DFT results

Calculations on AgZn₂WO₆ (P1) with r2SCAN yield a shear modulus μ of 41.3 GPa, a Young's modulus (Y) of 108 GPa, a Poisson ratio (ν) of 0.31, a density of 7.04 g/cm^3, a bulk modulus of elasticity of 69.7 GPa and a universal anisotropy factor AU of 2.5.
Calculations on CaMg₂Co₉ (R3̄m) with r2SCAN yield a shear modulus μ of 49.7 GPa, a Young's modulus (Y) of 131 GPa, a Poisson ratio (ν) of 0.32, a density of 6.32 g/cm^3, a bulk modulus of elasticity of 117 GPa and a universal anisotropy factor AU of 0.72.
With r2SCAN, we obtain for NaZn₃Ga₂ (P6/mmm) a shear modulus μ of 18 GPa and a Young's modulus (Y) of 49 GPa.
With PBEsol, we obtain for scandium polonide (P6₃/mmc) a shear modulus μ of 27 GPa and a Young's modulus (Y) of 70 GPa.
With r2SCAN, we obtain for IrPt₂Cu (Cmmm) a shear modulus μ of 122 GPa, a Young's modulus (Y) of 320 GPa, a Poisson ratio (ν) of 0.31, a density of 18.9 g/cm^3, a bulk modulus of elasticity of 274 GPa and a universal anisotropy factor AU of 0.38.
With r2SCAN, we obtain for HfTa₃Si₂ (Fmm2) a shear modulus μ of 130 GPa, a Young's modulus (Y) of 323 GPa, a Poisson ratio (ν) of 0.24, a density of 13 g/cm^3, a bulk modulus of elasticity of 206 GPa and a universal anisotropy factor AU of 0.19.
Calculations on MnGeTeO₆ (P3̄1c) with r²SCAN+U yield a shear modulus μ of 66.7 GPa, a Young's modulus (Y) of 173 GPa, a Poisson ratio (ν) of 0.29, a density of 5.71 g/cm^3, a bulk modulus of elasticity of 128 GPa and a universal anisotropy factor AU of 0.81.
With r²SCAN+U, we obtain for Y2VO5 (P212121) a shear modulus μ of 67.0 GPa, a Young's modulus (Y) of 176 GPa, a Poisson ratio (ν) of 0.31, a density of 5.03 g/cm^3, a bulk modulus of elasticity of 154 GPa and a universal anisotropy factor AU of 0.41.
With r2SCAN, we obtain for Pt₉CuAl₂ (P4/mmm) a shear modulus μ of 85.9 GPa, a Young's modulus (Y) of 231 GPa, a Poisson ratio (ν) of 0.34, a density of 17.7 g/cm^3, a bulk modulus of elasticity of 246 GPa and a universal anisotropy factor AU of 0.45.
Calculations on La₂RuN₃ (Immm) with r2SCAN yield a shear modulus μ of 84 GPa and a Young's modulus (Y) of 215 GPa.
Calculations on Y₃SiSe₂ (Immm) with r2SCAN yield a shear modulus μ of 51 GPa and a Young's modulus (Y) of 126 GPa.
With r2SCAN, we obtain for CoAu4Zn5 (P4/mmm) a shear modulus μ of 30.8 GPa, a Young's modulus (Y) of 85.9 GPa, a Poisson ratio (ν) of 0.39, a density of 13 g/cm^3, a bulk modulus of elasticity of 135 GPa and a universal anisotropy factor AU of 5.3.
With r²SCAN+rVV10, we obtain for PtTiF₆ (C2/m) a shear modulus μ of 15.7 GPa, a Young's modulus (Y) of 41.3 GPa, a Poisson ratio (ν) of 0.32, a density of 5.55 g/cm^3, a bulk modulus of elasticity of 31.4 GPa and a universal anisotropy factor AU of 5.2.
Calculations on CsKAuSb (P2₁/m) with r²SCAN+rVV10 yield a shear modulus μ of 8.1 GPa, a Young's modulus (Y) of 21.5 GPa, a Poisson ratio (ν) of 0.32, a density of 5.56 g/cm^3, a bulk modulus of elasticity of 18.9 GPa and a universal anisotropy factor AU of 2.4.
With r2SCAN, we obtain for Sc₂CSb (P6₃/mmc) a shear modulus μ of 63 GPa and a Young's modulus (Y) of 158 GPa.
With r2SCAN, we obtain for InGa₂N₃ (Cmc2₁) a shear modulus μ of 90 GPa and a Young's modulus (Y) of 232 GPa.
Calculations on Cs₂Ca₂P₆O₁₈·2H₂O (P2₁/c) with r2SCAN yield a shear modulus μ of 15.6 GPa, a Young's modulus (Y) of 40.3 GPa, a Poisson ratio (ν) of 0.29, a density of 2.88 g/cm^3, a bulk modulus of elasticity of 31.8 GPa and a universal anisotropy factor AU of 0.30.
With r²SCAN+rVV10, we obtain for C13H12Br2N4OPb (P-1) a shear modulus μ of 7.6 GPa, a Young's modulus (Y) of 19.9 GPa, a Poisson ratio (ν) of 0.31, a density of 2.70 g/cm^3, a bulk modulus of elasticity of 14.8 GPa and a universal anisotropy factor AU of 5.6.
With r2SCAN, we obtain for Y₅Ru (C2/m) a shear modulus μ of 27.5 GPa, a Young's modulus (Y) of 69.3 GPa, a Poisson ratio (ν) of 0.26, a density of 5.22 g/cm^3, a bulk modulus of elasticity of 47.3 GPa and a universal anisotropy factor AU of 0.42.
Calculations on Pb₂TmSbO₆ (C2/c) with r2SCAN yield a shear modulus μ of 65.9 GPa, a Young's modulus (Y) of 169 GPa, a Poisson ratio (ν) of 0.28, a density of 9.41 g/cm^3, a bulk modulus of elasticity of 126 GPa and a universal anisotropy factor AU of 0.28.
With r²SCAN+U, we obtain for GaAl₂VO₆ (R3) a shear modulus μ of 117 GPa, a Young's modulus (Y) of 301 GPa, a Poisson ratio (ν) of 0.29, a density of 4.89 g/cm^3, a bulk modulus of elasticity of 238 GPa and a universal anisotropy factor AU of 0.16.
With r2SCAN, we obtain for ScFeSi (Pnma) a shear modulus μ of 70.2 GPa, a Young's modulus (Y) of 174 GPa, a Poisson ratio (ν) of 0.24, a density of 4.64 g/cm^3, a bulk modulus of elasticity of 111 GPa and a universal anisotropy factor AU of 1.3.
Experiment gives Bi12SiO20 (I23) a shear modulus of 33 GPa and a Young's modulus of 84 GPa. With r²SCAN+rVV10, we obtain for Bi12SiO20 (I23) a shear modulus μ of 36 GPa and a Young's modulus (Y) of 92 GPa.
With r2SCAN, we obtain for ScNi₂RhB (P4/mmm) a shear modulus μ of 37.1 GPa, a Young's modulus (Y) of 104 GPa, a Poisson ratio (ν) of 0.41, a density of 7.41 g/cm^3 and a bulk modulus of elasticity of 186 GPa.